Calculated properties

Task: estimate the DFT (r2SCAN) result for the Co-Rh-Ir compound CoRhIr2 (I-4m2).
Answer: Fermi-level DOS including spin-orbit effects 0.93 per eV per atom and cohesive energy including spin-orbit coupling 5.67 eV/atom

Q: What does DFT (r2SCAN) give for the Ba-Pd-Au compound Ba8PdAu2 (C2/m)?
A: The Fermi-level DOS including spin-orbit effects is 0.97 per eV per atom.

Q: What does DFT (r2SCAN) give for barium gold aluminum silicide (BaAuAl2Si) (I4mm)?
A: The Fermi-level DOS including spin-orbit effects is 0.30 per eV per atom.